hexagonal Au4CaZn6 (P-6m2, hexagonal) was studied in r2SCAN meta-GGA, where its energy above hull (E_hull) equals 4 meV/atom, its energy of cohesion equals 2.60 eV/atom, its DOS at the Fermi level equals 0.34 per eV per atom, its bare electronic specific heat coefficient γ equals 8.7 mJ/(mol K²), its density equals 10.38 g/cm³ and its SOC-corrected formation energy equals -0.379 eV/atom.
monoclinic Ce2N6NdY3 (C2/m, monoclinic) was studied in r2SCAN meta-GGA, where its energy above hull (E_hull) equals 16 meV/atom, its DOS at the Fermi level equals 0.34 per eV per atom, its bare electronic specific heat coefficient γ equals 9.5 mJ/(mol K²), its density equals 6.87 g/cm³ and its net magnetisation (Nd-4f moments not included) equals 0.00 μB per formula unit.
orthorhombic AlCa2Pd2 (Fdd2, orthorhombic) was studied in r2SCAN meta-GGA, where its energy above hull (E_hull) equals 15 meV/atom, its energy of cohesion equals 3.96 eV/atom, its DOS at the Fermi level equals 0.45 per eV per atom, its bare electronic specific heat coefficient γ equals 5.30 mJ/(mol K²) and its density equals 4.84 g/cm³.
Within r2SCAN meta-GGA, tetragonal AgLaY4 (P4/mmm, tetragonal) is found to have an energy above hull (E_hull) of 33 meV/atom, an energy of cohesion of 3.96 eV/atom, a DOS at the Fermi level of 0.84 per eV per atom, a bare electronic specific heat coefficient γ of 11.88 mJ/(mol K²) and a density of 5.43 g/cm³.